At the MACE-MPA-0 (machine-learned potential) level, TaRu3RhAl3 (Amm2) shows a cell volume of 227.8 Å³ and a number of formula units Z of 2.

At the rigid-ion Morse (force field) level, Zn2MgO3 (Cm, no. 8) shows a cell volume of 282.5 Å³ and a number of formula units Z of 4.

According to GGA-PBE, VCo3Si8 (Cmmm) has a cell volume (24 atoms) of 328.7 Å³.

According to BEEF-vdW, In5Al3As4Sb4 (R3m) has a cell volume (hexagonal axes) of 1494 Å³ and a number of atoms in the cell of 48.

According to r2SCAN meta-GGA, Hf2N2Se (P6_3/mmc, no. 194) has a cell volume of 148.1 Å³ and a number of formula units Z of 2.

According to optB88-vdW, GeClI (Pnma, no. 62) has a cell volume of 351.3 Å³ and a number of formula units Z of 4.

According to GGA-PBEsol, rock-salt RbBr (Fm-3m, no. 225) has a cell volume (Z = 4) of 320.4 Å³ and a volume per atom of 40.05 Å³.

According to r2SCAN meta-GGA, Sr2SiN2F2 (P-3m1, no. 164) has a cell volume of 128.2 Å³, a number of formula units Z of 1 and a volume per atom of 18.31 Å³.

At the r2SCAN meta-GGA level, L12 Ni3Ti shows a cell volume of 45.66 Å³, a number of atoms in the cell of 4 and a volume per atom of 11.41 Å³.

According to HSEsol, BaZnI4 (I41/a) has a cell volume of 946.8 Å³, a number of formula units Z of 4 and a volume per atom of 39.45 Å³.

At the revPBE level, 4H-Ge (P6_3/mmc, no. 194) shows a cell volume (8 atoms) of 195.4 Å³ and a volume per atom of 24.42 Å³.

At the GGA-PBEsol level, LiAuI2 (R3m, no. 160) shows a cell volume (hexagonal axes, 12 atoms) of 389.1 Å³ and a volume per atom of 32.43 Å³.

According to HSE06 hybrid DFT, AlCuY2 (P4/mmm, no. 123) has a cell volume of 90.17 Å³, a number of atoms in the cell of 4 and a volume per atom of 22.54 Å³.

According to GGA-PBE, AlGa5PAs5 (P3m1, no. 156) has a cell volume of 278.4 Å³ and a number of atoms in the cell of 12.

According to r2SCAN meta-GGA, Ru3HfB (Pm-3m, no. 221) has a cell volume (5 atoms) of 68.45 Å³ and a volume per atom of 13.69 Å³.

At the PET-OMAD-S (machine-learned potential) level, ordered SnS0.4Se0.2Te0.4 (R-3m, no. 166) shows a cell volume (hexagonal axes) of 807.7 Å³ and a number of atoms in the cell of 30.

According to vdW-DF3-opt2, Al3InP4 (Pmm2, no. 25) has a cell volume of 174.5 Å³ and a number of formula units Z of 1.

According to r2SCAN meta-GGA, MoLi6O6 (R-3, no. 148) has a cell volume (hexagonal axes, Z = 3) of 361.9 Å³.

At the r2SCAN+rVV10 level, PdAlGe2Ir2Te3 (P2_1/c, no. 14) shows a cell volume of 735.8 Å³, a number of atoms in the cell of 36 and a volume per atom of 20.44 Å³.

At the HSE06 hybrid DFT level, KRb2CsH4 (Cmmm, no. 65) shows a cell volume of 439.2 Å³ and a number of formula units Z of 2.

According to HISS, Hg2Cu9Ge (P4/mmm, no. 123) has a cell volume of 163.8 Å³, a number of formula units Z of 1 and a volume per atom of 13.65 Å³.

According to r2SCAN+rVV10, C3H3N3O2 (P21/c) has a cell volume (44 atoms) of 414.0 Å³ and a volume per atom of 9.410 Å³.

At the GGA-PBEsol level, AgLi3Sr4Te4F4 (I-42m, no. 121) shows a cell volume of 688.1 Å³ and a number of atoms in the cell of 32.

According to r2SCAN+rVV10, GaNaK2P2 (Ibam, no. 72) has a cell volume (Z = 4) of 597.6 Å³ and a volume per atom of 24.90 Å³.

At the GGA-PBE level, AlInNAs (Pmm2, no. 25) shows a cell volume of 75.21 Å³ and a number of formula units Z of 1.

According to AM05, alpha-MgH2 (P42/mnm) has a cell volume of 61.14 Å³ and a number of atoms in the cell of 6.

According to PET-OMAD-S (machine-learned potential), Y6As2Sb3Bi (C2/m, no. 12) has a cell volume (Z = 2) of 652.4 Å³ and a volume per atom of 27.18 Å³.

According to PET-MAD-S 1.6 (machine-learned potential), Mg3Sb2 (P-3m1, no. 164) has a cell volume (5 atoms) of 130.5 Å³.

According to rev-vdW-DF2, rock-salt SnTe (Fm-3m) has a cell volume (8 atoms) of 259.9 Å³.

At the HSE06 hybrid DFT level, AuBa2P (Fm-3m, no. 225) shows a cell volume (Z = 4) of 490.2 Å³.

At the r2SCAN+rVV10 level, Mg4Te3Se (P-43m, no. 215) shows a cell volume of 251.1 Å³ and a number of formula units Z of 1.

According to HSE06 hybrid DFT, AlMn4Cu7YbGe3Se16 (P1, no. 1) has a cell volume of 753.6 Å³, a number of atoms in the cell of 32 and a volume per atom of 23.55 Å³.